With r2SCAN+rVV10, we obtain for Ca4P2Te (space group Fd-3m) a P 3p PDOS per atom integrated over occupied states of 5.0, a P 3p-band center vs. VBM (occupied states) of -0.66 eV, a Te 5s PDOS per atom integrated over occupied states of 1.8, a Te 5s-band center vs. VBM (occupied states) of -9.88 eV, a Te 5p PDOS per atom integrated over occupied states of 5.4 and a Te 5p-band center vs. VBM (occupied states) of -1.43 eV.